Calculations on BaZnOTe [P6₃mc] with r2SCAN+rVV10 and r2SCAN yield a maximum e_33 over all directions of 0.22 C/m², a highest longitudinal piezoelectric charge constant d of 3.8 pC/N, a largest piezoelectric shear constant d of 8.9 pC/N, a magnitude of the piezoelectric charge constant under hydrostatic pressure of 1.5 pC/N, a highest longitudinal piezoelectric coefficient g of 40.3 mV m/N and a highest thickness coupling coefficient k_t² of 0.6 %.

With vdW-DF2, we obtain for Ba₂Sr₄N₃H₃ [C2/m] (biaxially strained by +0.5% in the (010) plane) an electron effective mass of 0.58 mₑ.